DFT results

According to HSE06 hybrid DFT, N on Ge's site next to Sn on Ge's site in diamond-cubic Ge (Fd-3m) has a binding energy (positive if they attract) (Fermi level at the valence band's top) of 0.51 eV, a binding energy (positive if they attract) (Fermi level at mid-gap) of 0.47 eV, a binding energy (positive if they attract) (Fermi level at the conduction band's bottom) of 0.39 eV and a binding energy (positive if they attract) (between neutral defects) of 0.47 eV.
According to HSE06 hybrid DFT, a S substitutional on N complexed with a Sc substitutional on Ga in gallium(III) nitride (GaN) has a binding energy (positive if they attract) (Fermi level at the valence band's top) of 0.02 eV, a binding energy (positive if they attract) (Fermi level at mid-gap) of 0.02 eV, a binding energy (positive if they attract) (Fermi level at the conduction band's bottom) of 0.02 eV and a binding energy (positive if they attract) (between neutral defects) of 0.02 eV.
At the HSE06 hybrid DFT level, a La substitutional on Hf complexed with a Sc substitutional on Hf in HZO (HfZrO$_{4}$) (Pc) (alloy in an ordered configuration) (remark: the host may rearrange around La_Hf–Sc_Hf(+2); the host may rearrange around La_Hf(+1); the host may rearrange around Sc_Hf(+1)) shows a binding energy (positive if they attract) (La_Hf(+1) + Sc_Hf(+1) → La_Hf–Sc_Hf(+2)) of 0.96 eV.
According to PBE0, a Mg substitutional on In complexed with a W substitutional on In in cubic indium(III) oxide has a binding energy (positive if they attract) (Mg_In(-1) + W_In(+3) → Mg_In–W_In(+2)) of 1.27 eV.
According to HSE06 hybrid DFT, a Ga substitutional on Sn complexed with an In substitutional on Sn in cassiterite (stannic oxide) (remark: the host may rearrange around Ga_Sn–In_Sn(0)) has a binding energy (positive if they attract) (Ga_Sn(0) + In_Sn(0) → Ga_Sn–In_Sn(0)) of 0.80 eV.
At the r2SCAN meta-GGA level, a Ba substitutional on Hf complexed with a Sn substitutional on Hf in m-hafnia (remark: some electrons of Ba_Hf–Sn_Hf(-4) may be the host's own; the host may rearrange around Ba_Hf–Sn_Hf(-4)) shows a binding energy (positive if they attract) (Ba_Hf(-2) + Sn_Hf(-2) → Ba_Hf–Sn_Hf(-4)) of -0.44 eV.
At the r2SCAN meta-GGA level, a K substitutional on Sn complexed with a N substitutional on O in alpha-stannous oxide (P4/nmm) shows a binding energy (positive if they attract) (K_Sn(-1) + N_O(-1) → K_Sn–N_O(-2)) of -0.83 eV.
At the HSE06 hybrid DFT level, Y on Zr's site next to interstitial F in monoclinic ZrO2 (P21/c) (remark: Y_Zr–F_i can rearrange into a lower defect; F_i can rearrange into a lower defect) shows a binding energy (positive if they attract) (Y_Zr(-1) + F_i(-1) → Y_Zr–F_i(-2)) of 0.20 eV.
At the r2SCAN meta-GGA level, As on the B site complexed with a C substitutional on As in cubic boron arsenide (remark: As_B–C_As can rearrange into a lower defect) shows a binding energy (positive if they attract) (As_B(0) + C_As(-1) → As_B–C_As(-1)) of 1.26 eV.
According to PBE0, a La substitutional on Al complexed with the H interstitial in alpha-aluminum oxide (R$\bar{3}$c) (remark: the host may rearrange around La_Al–H_i(+3)) has a binding energy (positive if they attract) (La_Al(+2) + H_i(+1) → La_Al–H_i(+3)) of -0.15 eV.
According to HSE06 hybrid DFT, a Si substitutional on Al complexed with a native N interstitial in aluminum nitride (AlN) (remark: the host may rearrange around Si_Al–N_i(-2)) has a binding energy (positive if they attract) (Si_Al(+1) + N_i(-3) → Si_Al–N_i(-2)) of 2.01 eV.
According to HSE06 hybrid DFT, a P substitutional on Te complexed with a P substitutional on Te in zinc telluride (ZnTe) has a binding energy (positive if they attract) (Fermi level at the valence band's top) of 0.29 eV, a binding energy (positive if they attract) (Fermi level at mid-gap) of -0.36 eV, a binding energy (positive if they attract) (Fermi level at the conduction band's bottom) of -0.36 eV and a binding energy (positive if they attract) (between neutral defects) of 0.11 eV.